Within HSE, BaMgAl3 (space group I-4m2) is found to have a density of states within about 0.2 eV of the Fermi level of 0.285 states/eV per atom, a shear modulus (Hill average) of 37.74 GPa, a Young's modulus (Hill average) of 89.55 GPa, an elastic constant C11 of 83.45 GPa, an elastic constant C12 of 27.52 GPa and an elastic constant C13 of 28.80 GPa. Ag3CsEr2Te5 (space group Cmcm) was studied in HSE (remark: 4f levels left out), where its computed least direct gap equals 1.78 eV and its computed band gap with spin-orbit coupling equals 1.48 eV. MoNW (space group P4/nmm) was studied in r2SCAN+SOC, where its formation energy equals -0.2 eV/atom. glassy AlZnOx (Al:Zn = 64:36) was studied in r2SCAN+rVV10 (remark: a learned potential made the glass; this method failed its lab check; its conductivities tend to be low), where its Allen-Feldman thermal conductivity at 300 K equals 1.01 W/(m K) and its thermal diffusivity at 300 K equals 0.405 mm²/s.